First-principles data

HSE run on YbLa2O4I (P4/mmm) finished: unit cell volume (8 atoms) = 155.9 Å³
r²SCAN run on RuZn3 (Pm-3m) finished: conventional cell volume = 53.40 Å³, number of formula units Z = 1
GGA-PBEsol run on tetragonal PtO finished: cell volume V (4 atoms) = 50.84 Å³
r2SCAN+rVV10 run on Tl3LaS3 (P2_1/m) finished: volume of the conventional unit cell = 431.8 Å³, number of formula units Z = 2